Computed values

Compound, Space group, Functional, Lowest optical phonon at the zone centre (negative if imaginary) [cm⁻¹]
CoPbKH6, "Cm, No. 8", MACE-MPA-0 (machine-learned potential), -88.55